DFT results

SnSiAs<sub>2</sub> (I-42d); DFT-PBEsol; conventional cell volume 370.4 Å³; number of atoms in the cell 16
NbTa<sub>2</sub>TiC<sub>4</sub> (I-4m2); DFT-PBEsol; unit cell volume (Z = 2) 171.5 Å³
Cd<sub>2</sub>Cu<sub>2</sub>PSb (R3m); DFT-PBEsol; unit-cell volume (hexagonal axes) 366.4 Å³; number of atoms in the cell 18; volume per atom 20.35 Å³
GaB<sub>4</sub>As<sub>4</sub>Sb (I-4); r2SCAN+rVV10+SOC; cell volume 319.6 Å³; number of atoms in the cell 20
ZrKF<sub>5</sub> (Immm); DFT-PBEsol; cell volume V (Z = 2) 283.4 Å³; volume per atom 20.24 Å³
Ga<sub>3</sub>Au (Amm2); DFT-PBE; unit-cell volume (Z = 2) 150.8 Å³; volume per atom 18.85 Å³
Sc2Mg4C (R-3m); DFT-r2SCAN; cell volume V (hexagonal axes) 441.8 Å³; number of atoms in the cell 21; volume per atom 21.04 Å³
Sc<sub>3</sub>Se<sub>2</sub>S (Immm); DFT-HSE06; conventional cell volume (Z = 2) 231.7 Å³
Y6BiSe5 (C2/m); DFT-PBEsol; unit cell volume 581.8 Å³; number of formula units Z 2
YAlN2 (P4/mmm); DFT-r2SCAN; unit cell volume (4 atoms) 48.33 Å³; volume per atom 12.08 Å³
L11 PtCu (R-3m); OFR2; volume of the conventional unit cell (hexagonal axes, 6 atoms) 80.74 Å³
SnGaRu<sub>2</sub> (P4/mmm); DFT-r2SCAN; volume of the conventional unit cell 59.92 Å³; number of atoms in the cell 4